First-principles data

- NbPt8 in I4/mmm: r²SCAN elastic shear modulus 88.3 GPa, modulus of elasticity in tension 239 GPa, Poisson ratio 0.35, volumetric mass density 19.8 g/cm^3, hydrostatic bulk modulus 270 GPa, universal elastic anisotropy index 0.32
- Ba8Bi4H2O in I4/mmm: r²SCAN+rVV10 2p orbital population per O atom (occupied states) 5.3, normalized first moment of the occupied O 2p projected density of states about the VBM -2.88 eV, 1s orbital population per H atom (occupied states) 1.6, normalized first moment of the occupied H 1s projected density of states about the VBM -3.48 eV
- SrNi2F6 in P-31m, evaluated at temperature T = 300 K: r²SCAN+U lattice component of thermal conductivity (κ_l) 4.4 W/m·K, monoisotopic lattice thermal conductivity 4.4 W/m·K, lattice thermal conductivity at a grain size of 100 nm 3.3 W/m·K, lattice heat diffusivity 1.7 mm²/s, constant-volume volumetric heat capacity ρc_v 2.57 MJ/(m³ K), C_v-weighted anharmonic phonon linewidth as % of frequency 2.6
- Si(110) with an IrSi overlayer, with C segregation: r²SCAN with HSE06 band edges (remark: this method failed its lab check) electron injection barrier 0.65 eV, hole injection barrier 0.47 eV